According to r2SCAN, Sr3GdRhO6 (R-3c) (temp. 300 K) has a lattice contribution to the thermal conductivity parallel to a of 4.0 W/m·K, a lattice thermal conductivity along the b axis of 4.0 W/m·K and a lattice thermal conductivity κl in the c direction of 6.9 W/m·K.
According to r2SCAN+U, ZnCoTeO6 (P-31c) (temp. 600 K) has a lattice contribution to the thermal conductivity parallel to a of 3.5 W/m·K, a lattice thermal conductivity along the b axis of 3.5 W/m·K and a lattice thermal conductivity κl in the c direction of 2.3 W/m·K.
According to r2SCAN+U+rVV10, KMgTiCl6 (C2/c) (temp. 300 K) has a phonon thermal conductivity of 1.0 W/m·K, an isotopically pure κph of 1.0 W/m·K, a lattice thermal conductivity κL for 100 nm grains of 0.94 W/m·K, a phonon thermal diffusivity of 0.72 mm²/s, a ρc_v of 1.45 MJ/(m³ K) and a heat-capacity-weighted mean anharmonic linewidth relative to frequency (%) of 6.4.
According to r2SCAN, Y3ScS6 (R-3) (temp. 600 K) has a lattice contribution to the thermal conductivity parallel to a of 2.7 W/m·K, a lattice thermal conductivity along the b axis of 2.7 W/m·K and a lattice thermal conductivity κl in the c direction of 2.3 W/m·K.
According to r2SCAN, perovskite NdRhO3 (Pnma) (temp. 600 K) has a phonon thermal conductivity of 3.7 W/m·K, an isotopically pure κph of 3.7 W/m·K, a lattice thermal conductivity κL for 100 nm grains of 3.0 W/m·K, a phonon thermal diffusivity of 1.2 mm²/s, a ρc_v of 3.19 MJ/(m³ K) and a heat-capacity-weighted mean anharmonic linewidth relative to frequency (%) of 4.0.
At the r2SCAN+rVV10 level, InGa3Se4 (P63mc) (at 300 K) shows a lattice contribution to the thermal conductivity parallel to a of 16 W/m·K, a lattice thermal conductivity along the b axis of 16 W/m·K and a lattice thermal conductivity κl in the c direction of 0.69 W/m·K.
At the r2SCAN level, Ta2N (P-31m) (at 600 K) (remark: metallic, and in good metals electrons carry most of the heat; by r2SCAN, their part is 25 W/(m K) at 300 K; the lattice part leaves out scattering by electrons, so may be too high) shows a phonon thermal conductivity of 16 W/m·K, an isotopically pure κph of 16 W/m·K, a lattice thermal conductivity κL for 100 nm grains of 11 W/m·K, a phonon thermal diffusivity of 5.6 mm²/s, a ρc_v of 2.94 MJ/(m³ K) and a heat-capacity-weighted mean anharmonic linewidth relative to frequency (%) of 0.43.
At the r2SCAN level, ordered TiGe0.125Si0.875 (P-1) (temp. 300 K) (remark: metallic, and in good metals electrons carry most of the heat; the lattice part leaves out scattering by electrons, so may be too high) shows a phonon thermal conductivity of 16 W/m·K, an isotopically pure κph of 17 W/m·K, a lattice thermal conductivity κL for 100 nm grains of 8.7 W/m·K, a phonon thermal diffusivity of 6.8 mm²/s, a ρc_v of 2.36 MJ/(m³ K) and a heat-capacity-weighted mean anharmonic linewidth relative to frequency (%) of 0.40.
At the r2SCAN+rVV10 level, BiInTe2 (R3m) (temp. 300 K) shows a lattice contribution to the thermal conductivity parallel to a of 0.66 W/m·K, a lattice thermal conductivity along the b axis of 0.66 W/m·K and a lattice thermal conductivity κl in the c direction of 0.42 W/m·K.
According to r2SCAN+U, Cu2Mn3O8 (C2/m) (temp. 600 K) has a phonon thermal conductivity of 6.6 W/m·K, an isotopically pure κph of 6.7 W/m·K, a lattice thermal conductivity κL for 100 nm grains of 4.9 W/m·K, a phonon thermal diffusivity of 1.8 mm²/s, a ρc_v of 3.76 MJ/(m³ K) and a heat-capacity-weighted mean anharmonic linewidth relative to frequency (%) of 2.5.
At the r2SCAN level, BaSc2S4 (Cmcm) (temp. 300 K) shows a phonon thermal conductivity of 3.0 W/m·K, an isotopically pure κph of 3.0 W/m·K, a lattice thermal conductivity κL for 100 nm grains of 2.2 W/m·K, a phonon thermal diffusivity of 1.8 mm²/s, a ρc_v of 1.67 MJ/(m³ K) and a heat-capacity-weighted mean anharmonic linewidth relative to frequency (%) of 2.0.
According to r2SCAN, Ba2AgF8 (Immm) (temp. 300 K) has a lattice contribution to the thermal conductivity parallel to a of 1.2 W/m·K, a lattice thermal conductivity along the b axis of 1.5 W/m·K and a lattice thermal conductivity κl in the c direction of 1.0 W/m·K.